First-principles data

Task: estimate the DFT-PBEsol result for Cs2SnH5F (space group No. 107).
Answer: unit cell volume (Z = 2) 343.8 Å³

Task: estimate the DFT-PBEsol result for chalcopyrite CuAlSe2.
Answer: unit cell volume 341.4 Å³ and number of atoms in the cell 16

Q: What does DFT-HSE06 give for Ta3Ir6Cu2Au (space group Immm)?
A: The cell volume (24 atoms) is 354.6 Å³.

Task: estimate the DFT-r2SCAN result for GdMgAlO4 (space group No. 62).
Answer: unit cell volume (Z = 4) 291.2 Å³